Computed values

Ti2MnF9 [P-3m1] was studied in DFT (r2SCAN), where its calculated Eg equals 0.00 eV.